First-principles data

r²SCAN+rVV10 gives PdSnS$_{4}$ (palladium tin sulfide) (space group C2/m) a m*$_{DOS}$,h of 1.1 m_0, an effective density of states for holes at T = 300 K of 2.9e+19 cm^-3 and a VB1–VB2 splitting of 0.56 eV.